Computed values

The (001) face of TaOsC [#129] was studied in r²SCAN, where its work function equals 2.93 eV. Within r2SCAN+rVV10, Pmmn Ag₃Sn(100)/R-3m Bi₂Te₃(0001) (remark: this method failed a lab check: work of separation) is found to have a work of separation of 0.48 J/m².